DFT results

| Compound | Symmetry | Method | Net moment [μB/formula unit] |
|---|---|---|---|
| SrSc4 | I4/mmm | DFT-r2SCAN | 0.00 |